Crystal	Symmetry	Functional	Result
Ta2FeRh	P4/mmm	DFT-r2SCAN	μ_Rh 0.14 Bohr magnetons
Fr2TlCrF6	Fm-3m	r2SCAN+U	μ_Cr 2.42 Bohr magnetons
LaCo12B6	R-3m	DFT-r2SCAN	μ_La -0.11 Bohr magnetons; μ_B -0.07 Bohr magnetons
Sc2CoRu3	R-3m	DFT-r2SCAN	μ_Sc -0.11 Bohr magnetons; μ_Co 1.46 Bohr magnetons
C8H8Cl2CoN4S2	C2/c	r2SCAN+rVV10	μ_Co 2.43 Bohr magnetons; μ_Cl 0.05 Bohr magnetons
ScMoFe4	F-43m	DFT-r2SCAN	μ_Sc -0.34 Bohr magnetons; μ_Mo -0.67 Bohr magnetons; μ_Fe 2.52 Bohr magnetons
Ba7CuFe6F34	C2/m	r2SCAN+U	μ_Cu -0.79 Bohr magnetons
Hf2MnFe3	P63/mmc	DFT-r2SCAN	μ_Hf -0.64 Bohr magnetons; μ_Mn 2.76 Bohr magnetons; μ_Fe 2.37 Bohr magnetons